{"formula": "orthorhombic SbSeI", "sg": "Pnma, orthorhombic", "xc": "r2SCAN+rVV10", "molar heat capacity at constant volume at 50 K [J/(mol K)]": 40.2, "molar heat capacity at constant volume at 100 K [J/(mol K)]": 60.6, "molar heat capacity at constant volume at 200 K [J/(mol K)]": 70.5, "molar heat capacity at constant volume at 298 K [J/(mol K)]": 72.9, "molar heat capacity at constant volume at 600 K [J/(mol K)]": 74.4, "molar heat capacity at constant volume at 1000 K [J/(mol K)]": 74.7}